Simulation summary

* BaCuAl₂ [R3m]: DFT-r2SCAN stiffness coefficient c11 113 GPa, stiffness coefficient c12 31.6 GPa, stiffness coefficient c13 22.5 GPa, stiffness coefficient c33 75.9 GPa, stiffness coefficient c44 18.3 GPa, stiffness coefficient c14 1.8 GPa
* YMgGa2 [P4/mmm]: DFT-r2SCAN (remark: metallic, and in good metals electrons carry most of the heat) Pugh's ratio B/G 1.23, v_l 5.16 km/s, transverse acoustic velocity 3.22 km/s, average elastic wave velocity v_m 3.55 km/s, θ_D 388 K, κ_L,min 0.87 W/m·K
* Rb₂LaNb₂O₇Cl [P4/mmm]: DFT-r2SCAN wavenumber of the most intense infrared band 612 cm⁻¹, infrared intensity I_IR of the strongest IR-active phonon 4438 km/mol, summed IR intensity ΣI_IR 14296 km/mol, maximum polar-mode LO frequency ω_LO 928 cm⁻¹
* SrAgIrF₆ [P3̄1c]: DFT-r2SCAN minimum iridium–fluorine bond distance d_min 2.01 Å, minimum silver–fluorine bond distance d_min 2.44 Å, minimum strontium–fluorine bond distance d_min 2.49 Å
* AgCd2GaO4 [Pmn21]: MACE-MPA-0 (machine-learned potential) frequency of the lowest Γ-point optical mode (negative values denote imaginary frequencies) 41.65 cm⁻¹
* GaN0.964As0.036 [F-43m], random alloy: DFT-r2SCAN alloy formation energy relative to the end members 49.3 meV per atom, solid-solution interaction parameter W 2.813 eV per shared site, theoretical density 6.10 g/cm3, volume in excess of the Vegard's law prediction -0.1 %
* YSc3CNS2 [C2/m]: r2SCAN+D3(BJ) formation energy -1.93 eV per atom
* Sr₂GaSbO₆ [I4/m]: DFT-r2SCAN V_zz(Sr) -3.17 ×10²¹ V/m², strontium electric field gradient (EFG) asymmetry parameter 0.00, unsigned quadrupole coupling constant (QCC) of Sr 23.4 MHz, position of the highest-frequency peak in the strontium NQR spectrum 3.90 MHz, V_zz(Ga) 1.45 ×10²¹ V/m², gallium electric field gradient (EFG) asymmetry parameter 0.00